* 3R-InSe, at 600 kelvin: r²SCAN+rVV10 cubic anharmonicity of the forces at classical thermal amplitudes as a percentage of the harmonic term 27, percentage contribution of four-phonon processes to the scattering of heat-carrying phonons 24, percentage contribution of tunneling to thermal conductivity 2
* orthorhombic Al2 Cu1 Ga1 Hf3 Rh2 (space group Amm2): r²SCAN (remark: metallic, and in good metals electrons carry most of the heat) B/G ratio 2.06, longitudinal acoustic velocity 5.05 km s⁻¹, transverse sound velocity 2.74 km s⁻¹, v_m 3.06 km s⁻¹, θ_Debye 357 K, theoretical minimum κ_L 0.90 W m⁻¹ K⁻¹
* monoclinic Se2 Te1 Zn3 (space group Cc): HSE06+D3 calculated band gap E_g 2.34 eV
* tetragonal Al2 Re6 Zn1 (space group I4/mmm): a learned potential, on a structure that the potential relaxed and DFT didn't equilibrium volume V_0 from ML force field relaxation only (no DFT relaxation) 14.18 Å^3/atom, MLIP formation energy (MLIP-relaxed structure, no DFT relaxation) -0.131 eV atom⁻¹, MLIP energy above competing phases (MLIP-relaxed structure, no DFT relaxation) 46 meV atom⁻¹
* Sr3La2PuN6 (space group C2/m): r²SCAN number of electrons in occupied 5d states per La atom 1.5, occupied La 5d band center relative to the valence band maximum -2.29 eV, number of electrons in occupied 4f states per La atom 0.2, occupied La 4f band center relative to the valence band maximum -1.68 eV, number of electrons in occupied 6d states per Pu atom 1.8, occupied Pu 6d band center relative to the valence band maximum -2.74 eV
* K7Mg3Os2Nb2O12F9 (space group P4/nmm): r²SCAN+rVV10 density ρ 4.92 g/cm³, ΔE vs. competing phases 12 meV atom⁻¹, atomization energy per atom 5.21 eV atom⁻¹, total density of states (TDOS) at E_F 0.05 per eV per atom
* rhombohedral Bi4 Ir4 S1 Se3 (space group R3): PET-OMAD-S (machine-learned potential) formation energy per atom -0.28 eV atom⁻¹
* tetragonal As4 Mo5 (space group I4/m): r²SCAN density ρ 8.49 g/cm³, ΔE vs. competing phases -74 meV atom⁻¹, atomization energy per atom 4.72 eV atom⁻¹, total density of states (TDOS) at E_F 0.41 per eV per atom
* tetragonal Ag1 In5 Se8 (space group P-42m): r²SCAN and r²SCAN+rVV10 (remark: signs depend on the cell's orientation) electro-optic coefficient r41 4.96 pm/V, electro-optic coefficient r63 4.85 pm/V
* MoO2 (space group Pnma): Boltzmann equation in the hybrid HSE06 relative coherence contribution to the lattice thermal conductivity at 300 K (BTE, HSE06) 1.83 %, max-to-min anisotropy ratio of the phonon thermal conductivity at 300 K from HSE06 BTE calculations 1.63, phonon thermal conductivity κ_ph at 300 K in the direction of poorest heat conduction, calculated with HSE06 16.82 W m⁻¹ K⁻¹, average phonon linewidth-to-frequency ratio at 300 K from the Boltzmann transport equation with HSE06 0.60 %, mean phonon thermal conductivity at 300 K from Boltzmann transport with the HSE06 hybrid functional 22.29 W m⁻¹ K⁻¹
* orthorhombic F2 Mg2 O3 Se1 (space group Pnma), F-on-O antisite, Wyck. 4c, x/a = 0.16, y/b = 0.25, z/c = 0.1: r²SCAN with HSE06 band edges 0–0 transition energy for electron capture starting from charge state +1 4.28 eV, relaxation energy E_rel (electron capture, initial charge +1) 2.53 eV, mean phonon energy ħω for electron capture at q = +1 45 meV, Huang–Rhys factor (lower bound) for electron capture in the +1 charge state 56.4, classical NMP barrier (e⁻ capture, initial charge state +1) 0.30 eV, PL peak position for radiative electron capture by the +1 charge state 1.75 eV
* GeSe2 (space group Ibam): r²SCAN+SOC (remark: The undoped crystal's own electrons and holes change the coefficient by 10 μV/K or more up to 10¹⁸ per cm³ at 900 K, and the second set's often at heavier doping and lower temperature too. Those values hang on the gap, and on giving electrons and holes the same relaxation time. r2SCAN usually makes a gap too narrow. HSE06 gives these bands a gap of 1.71 eV) relaxation-time-normalized electrical conductivity of the undoped crystal at 600 K 8.2e-05 ×10¹⁸ per Ω m s, relaxation-time-normalized electrical conductivity of the undoped crystal at 900 K 0.0067 ×10¹⁸ per Ω m s
* PdCu3(110)/PbSe(110): r²SCAN+rVV10 (remark: this method failed a lab check: work of separation) interface separation energy 1.70 J/m2
* YB3O6 (space group C2): r²SCAN+rVV10 net magnetic moment μ 0.00 μB/atom
* trigonal Cu2 P2 Ti1 (space group P-3m1), at the lattice parameters of Cu2HfP2: r²SCAN mean nearest-neighbor separation 2.378 Å, mean distance between the titanium site and the 6 closest atoms 2.623 Å
* HgZn5Te6 (space group R3), Br substituting for Te (site 2 of 4), 1 in 12: r²SCAN (remark: doubtful: this method may have relaxed the cell to another structure than the given one) substitution energy 0.99 eV